* melt-quenched amorphous Si31.3B8.8O27.5N32.3: r²SCAN (remark: a learned potential made the glass) static dielectric constant 5.56
* beta-Ga2O3 in C2/m, Mo on Ga's site, site 4i at 0.09 0 0.29: r²SCAN with HSE06 band edges (remark: further charges may be stable) no-phonon line energy for electron trapping by the defect in charge state +3 2.42 eV, Franck-Condon shift d_FC for capture of an electron by a center of charge +3 1.02 eV, ⟨ħω⟩ (e⁻ capture, initial q = +3) 83 meV, classical ΔE_b for nonradiative electron capture at charge +3 0.48 eV, vertical emission energy for radiative electron capture by the +3 state 1.40 eV, FWHM at 300 K of the luminescence from electron capture by a centre of charge +3 0.71 eV